- MgHg3S4 in P-43m, No. 215: r²SCAN+rVV10 cell volume V 198.2 Å³, number of formula units Z 1
- TiCr3B8 in R3m: DFT (r2SCAN) cell volume V (hexagonal axes, Z = 3) 287.6 Å³
- CrB-type YCo: MS-PBEl cell volume V 161.3 Å³, number of formula units Z 4
- ScVB4 in Immm, No. 71: hybrid DFT (HSE06) cell volume V 103.6 Å³, number of atoms in the cell 12, volume per atom 8.635 Å³
- MgZr12Al3 in P-6m2, No. 187: DFT (r2SCAN) cell volume V (16 atoms) 342.7 Å³
- RbKS in F-43m: r²SCAN+rVV10 cell volume V 429.8 Å³, number of atoms in the cell 12
- In4AuAs5 in Imm2, No. 44: DFT (PBEsol) cell volume V 545.9 Å³, number of atoms in the cell 20
- Rb2OsNbO6 in R-3m, No. 166: DFT (r2SCAN) cell volume V (hexagonal axes, Z = 6) 855.0 Å³, volume per atom 14.25 Å³